Computed values

| formula | symmetry | theory | remark | result |
|---|---|---|---|---|
| Ag2CdSiSe3S | Cm | HSEsol | - | net moment 0.00 μB/formula unit |
| VCrRh6 | Pmmn | DFT-r2SCAN | - | total magnetic moment per formula unit 0.00 μB |
| La2MnIr3As4 | P-4m2 | DFT-r2SCAN | - | magnetic moment per formula unit 0.00 μB |
| CaPtH3 | Pm-3m | DFT-PBE | - | net moment per formula unit 0.00 μB |
| Li2Ti2NbPd2AuCdAl2 | Imm2 | B3LYP | - | net moment per formula unit 0.00 μB |
| Sr3GaP3 | Cmce | DFT-r2SCAN | - | magnetic moment 0.00 μB/formula unit |
| Ti3Pd2Al3 | Pmmm | DFT-r2SCAN | - | magnetic moment 0.00 μB/formula unit |
| Mn7Al6B28 | P6/m | DFT-r2SCAN | - | total magnetic moment per formula unit 0.00 μB |
| HfW7 | P4/mmm | DFT-r2SCAN | - | magnetic moment per formula unit 0.00 μB |
| V2CoB | Cmcm | DFT-PBEsol | - | net magnetic moment 1.4 μB/formula unit |
| Mn3FeCoGe3 | P6322 | DFT-PBEsol | another spin order may be lower | total spin moment 10.54 μB per formula unit |
| UNiC2 | P4/nmm | DFT-r2SCAN | - | magnetic moment 1.82 μB/formula unit |
| LiCr(BF4)F2 | P-1 | r²SCAN+U | - | total magnetic moment 0.00 μB/formula unit |
| B16BiAs8P7 | I-4 | r²SCANh | - | total magnetic moment 0.00 μB per formula unit |
| CaBi6S4 | R-3m | DFT-r2SCAN | - | net moment per formula unit 0.00 μB |
| Al5As4P | Cmc21 | DFT-r2SCAN | - | net moment per formula unit 0.00 μB |